Compound; Symmetry; Functional; Volume of the unit cell [Å³]; Number of atoms in the cell
GeV4S8; F-43m; HSEsol; 912.1; 52
Sc₂CrNi₉; P4/mmm, No. 123; PBEsol; 139.4; 12